Simulation summary

BaMg2P2O8 in P-3; LDA; conventional cell volume (Z = 1) 193.1 Å³; volume per atom 14.85 Å³
YAlAs2 in P3m1; r2SCAN+rVV10; unit cell volume 97.16 Å³; number of atoms in the cell 4
ordered In0.4Al0.6As0.4Sb0.6 in R3m; LDA; volume of the unit cell (hexagonal axes, 30 atoms) 840.7 Å³; volume per atom 28.02 Å³
Sc3GeSe2 in Immm; r2SCAN; volume of the unit cell (12 atoms) 247.9 Å³